We ran r2SCAN+D3(BJ) on β-MgCl2 in P-3m1 (remark: doubtful: two programs disagree under rev-vdW-DF2) and found that its κL along the c axis at 300 K is 1.673 W/(m·K). We ran DFT (r2SCAN) on HgCd₅S₆ in No. 156 (remark: doubtful) and found that its κL along the c axis at 300 K is 1.898 W/(m·K).